We ran DFT (LDA) on BrI (Cmcm) (Cmc21 symmetry before relaxation) (remark: doubtful: it includes the strain energy of another functional's geometry) and found that its ΔE (vs. Cmcm phase) is -0.19 meV/atom.